{"formula": "CSi4", "sg": "R-3m, #166", "xc": "PBEsol", "unit cell volume (hexagonal axes) [Å³]": 470.3, "number of atoms in the cell": 30, "volume per atom [Å³]": 15.68}
{"formula": "AgInOSe", "sg": "Pmm2, #25", "xc": "PBE+D3(BJ)", "cell volume [Å³]": 99.20, "number of atoms in the cell": 4}
{"formula": "KSnBr3", "sg": "R3c, #161", "xc": "r2SCAN+rVV10", "unit cell volume (hexagonal axes, Z = 6) [Å³]": 1088}
{"formula": "Li2MnCoP2", "sg": "P-4m2, #115", "xc": "WC", "unit cell volume (6 atoms) [Å³]": 79.60}
{"formula": "Ni3S4", "sg": "C2/m, #12", "xc": "r2SCAN", "conventional cell volume (14 atoms) [Å³]": 200.6}
{"formula": "Mg6AuAg", "sg": "P4/mmm, #123", "xc": "EAM (force field)", "volume of the conventional unit cell (Z = 1) [Å³]": 166.4, "volume per atom [Å³]": 20.81}
{"formula": "anticotunnite Li2O", "xc": "PET-OMAD-S (machine-learned potential)", "unit cell volume [Å³]": 91.15, "number of atoms in the cell": 12, "volume per atom [Å³]": 7.596}
{"formula": "CrFeCoSi", "sg": "F-43m, #216", "xc": "MACE-MPA-0 (machine-learned potential)", "volume of the unit cell (Z = 4) [Å³]": 174.4}